Simulation summary

formula	symmetry	case	method	energy relative to the unstrained cell [meV/atom]	mean in-plane stress, positive in tension [GPa]
Hg3Zn5S6Se2	P3m1	-1.6% biaxial strain in the (0001) plane	optPBE-vdW	3.932	-1.563
8H-SiC	-	(0001) plane strained biaxially by -0.5%	PBEsol	1.002	-3.040